Formula	Symmetry	System	Functional	Remark	Transition level ε(1+/2+) measured from the VBM [eV]	Transition level ε(1+/2+) measured down from the CBM [eV]	Transition level ε(0/1+) measured from the VBM [eV]	Donor ionization energy (0/1+) [eV]	Transition level ε(4−/0) measured from the VBM [eV]	Transition level ε(4−/0) measured down from the CBM [eV]
BaSr3Ti4O12	P4/mmm	missing Ti atom (V_{Ti}), site multiplicity 2, Wyckoff letter h, frac. coords 0.5 0.5 0.13	r2SCAN with HSE06 band edges	By its imaginary polar vibration the perfect crystal would distort at 0 K, and these numbers are for the undistorted form	0.55	2.74	1.08	2.21	1.19	2.09